Simulation summary

FeIr$_{3}$ (I4/mmm, No. 139) by r²SCAN => unit-cell volume 110.3 Å³, number of formula units Z 2
BaSrV$_{2}$O$_{6}$ (Fm$\bar{3}$m, No. 225) by GGA-PBEsol => unit cell volume 462.2 Å³, number of formula units Z 4
ZnNi$_{2}$GeO$_{5}$ (C2/c, No. 15) by r2SCAN+U => unit cell volume (72 atoms) 727.2 Å³, volume per atom 10.10 Å³
Ti$_{2}$Ni (Cmcm, No. 63) by r²SCAN => volume of the unit cell (Z = 8) 352.9 Å³